Simulation summary

r2SCAN meta-GGA predicts that Li6Cu8Al15 [P-3m1, #164] has a unit cell volume of 393.5 Å³, a number of atoms in the cell of 29 and a volume per atom of 13.57 Å³.
DFT-LDA gives Ga4NAs3 [I-42m, #121] a volume of the unit cell (16 atoms) of 303.6 Å³.
DFT (PBEsol) gives Ag2HgGeSe3Te [Cm, #8] a volume of the unit cell of 432.5 Å³, a number of formula units Z of 2 and a volume per atom of 27.03 Å³.
DFT-LDA predicts that Sr2PdO4 [Cmmm] has a unit cell volume (Z = 2) of 222.6 Å³ and a volume per atom of 15.90 Å³.
vdW-DF-cx gives r-BN [R3m, #160] a unit cell volume (hexagonal axes) of 51.34 Å³ and a number of formula units Z of 3.
r2SCAN meta-GGA gives Be2Zn2Te3S [Cm, #8] a cell volume of 370.1 Å³ and a number of formula units Z of 2.
r2SCAN meta-GGA gives Rh7Cd [Fm-3m, #225] a volume of the unit cell of 457.2 Å³ and a number of formula units Z of 4.
r2SCAN+SOC predicts that ordered Y3Sn0.5Si0.5C [Fm-3m, #225] has a unit cell volume of 909.0 Å³, a number of atoms in the cell of 40 and a volume per atom of 22.72 Å³.
DFT (PBEsol) gives Ba3Ga3Ti2NbO14 [P321, #150] a unit-cell volume of 340.4 Å³, a number of formula units Z of 1 and a volume per atom of 14.80 Å³.
r2SCAN meta-GGA predicts that ordered Ga0.75Al0.25Sb0.25As0.75 [Amm2, #38] has a conventional cell volume (16 atoms) of 389.9 Å³ and a volume per atom of 24.37 Å³.
r2SCAN+rVV10 gives Y2ScNi2Bi5 [C2/m, #12] a volume of the conventional unit cell of 4098 Å³ and a number of atoms in the cell of 160.
SevenNet-0 (machine-learned potential) gives Sb [P4/mmm, #123] a unit cell volume (1 atom) of 29.98 Å³.
PW91 predicts that InP has a cell volume of 214.3 Å³ and a number of formula units Z of 4.
DFT (PBEsol) predicts that Ca2PtO4 [Cmmm, #65] has a unit cell volume (14 atoms) of 200.1 Å³ and a volume per atom of 14.29 Å³.
OFR2 predicts that ZrZnAl2 [P4/mmm, #123] has a unit cell volume of 65.84 Å³ and a number of formula units Z of 1.
r2SCAN meta-GGA gives NbMnFeSn [F-43m] a volume of the unit cell of 248.0 Å³, a number of atoms in the cell of 16 and a volume per atom of 15.50 Å³.